Computed values

tetragonal intermetallic MgSnBi₂ [I-42d, No. 122]; PET-OMAD-S (machine-learned potential); formation energy per atom: 0.03 eV/atom